Calculated properties

crystal; symmetry; theory; result
SiO2; #141; PBEsol; "unit cell volume 103.8 Å³; number of atoms in the cell 12; volume per atom 8.651 Å³"
BiSn2Te2; R-3m; r2SCAN; "unit cell volume (hexagonal axes) 988.5 Å³; number of formula units Z 6"